DFT-r2SCAN gives PdCoLiF6 [#163] a net magnetic moment of 0.00 μB/formula unit.
DFT-r2SCAN gives LaYCo6Ni4 [P6/mmm] a net magnetic moment of 11.30 μB/formula unit.
PBEsol+U gives Mn3HgTe4 [P1] a net magnetic moment of 0.00 μB/formula unit.
r2SCAN+U+rVV10 predicts that VTl4Cl7 [#12] has a net magnetic moment of 0.00 μB/formula unit.
DFT-r2SCAN predicts that Sc2CaTe4 [#12] has a net magnetic moment of 0.00 μB/formula unit.
DFT-r2SCAN predicts that SnPt6Sb [#99] has a net magnetic moment of 0.00 μB/formula unit.
DFT-r2SCAN predicts that Tl3MoCl5 [C2] has a net magnetic moment of 0.00 μB/formula unit.
WC gives Cu2Pt3Fe [#123] (remark: another spin order may be lower) a net magnetic moment of 3.95 μB/formula unit.
DFT-r2SCAN predicts that Ga3NiCo [#74] has a net magnetic moment of 0.00 μB/formula unit.
r2SCAN+rVV10 gives KAsH2 [P21] a net magnetic moment of 0.00 μB/formula unit.
DFT-r2SCAN gives CsC8 [#191] a net magnetic moment of 0.00 μB/formula unit.
DFT-r2SCAN gives CoFe5B2 [#12] a net magnetic moment of 14.50 μB/formula unit.